Simulation summary

| Formula | Symmetry | Method | Electron-phonon resistivity at 300 K [μΩ cm] |
|---|---|---|---|
| CaTaIr2Al | I-4m2 | r2SCAN | 44.0 |